First-principles data

| formula | space group | functional | remark | TO phonon frequency at Γ [1/cm] | observed |
|---|---|---|---|---|---|
| KPb2Cl5 | P21/c, no. 14 | DFT (LDA) | the highest polar mode's | 221 | - |
| InAs | - | BEEF-vdW | - | 196 | zone-centre TO phonon = 220 cm⁻¹ (298 K, X-ray thermal diffuse scattering) |
| zinc-blende AlP | - | BEEF-vdW | - | 430 | zone-centre TO phonon = 440 cm⁻¹ (300 K) |
| TbPO4 | I41/amd, no. 141 | HSE06+D3 | the highest polar mode's | 1089 | - |
| cubic SrTiO3 | Pm-3m | DFT-PBEsol | the highest polar mode's | 533 | - |
| MnWO4 | P2/c | r2SCAN+D3 | D3 may have made this false; the highest polar mode's | 833 | - |
| wulfenite (PbMoO4) | I41/a, no. 88 | PBE+D3 | D3 may have made this false; the highest polar mode's | 752 | - |